Simulation summary

Crystal & Symmetry & Method & Result \\
\hline
Ba₇B₄S₁₃ & C2/c & HSEsol & unit cell volume (96 atoms) 2412 Å³ \\
HfGe₃ & Cmcm & r2SCAN meta-GGA & unit cell volume 3019 Å³; number of formula units Z 40 \\
In₂PN & R3m & r2SCAN meta-GGA & unit cell volume (hexagonal axes) 244.8 Å³; number of formula units Z 3; volume per atom 20.40 Å³ \\
Hf2ZrN & Immm & DFT-LDA & unit cell volume (Z = 2) 134.1 Å³ \\
HfNiSi2 & P4/nmm & r2SCAN meta-GGA & unit cell volume (Z = 2) 118.1 Å³ \\
Co₂Pt & C2/m & GGA-PBEsol & unit cell volume (12 atoms) 145.7 Å³; volume per atom 12.14 Å³ \\
InGa6N4As3 & R3m & GGA-PBEsol & unit cell volume (hexagonal axes) 690.0 Å³; number of atoms in the cell 42 \\
Hf₃Fe₂Ni & I4/mmm & GGA-PBEsol & unit cell volume (Z = 4) 361.7 Å³ \\